DFT results

r2SCAN gives rhombohedral Na2TiB2O6 [R-3] a total magnetic moment of 0.00 μB/formula unit.
HSE06 predicts that tetragonal TaGaO4 [I41md] has a total magnetic moment of 0.00 μB/formula unit.
r2SCAN gives tetragonal NiPd5 [P4/mmm] a total magnetic moment of 2.79 μB/formula unit.
r2SCAN gives Zr2CuH2 [I4/mmm] a total magnetic moment of 0.00 μB/formula unit.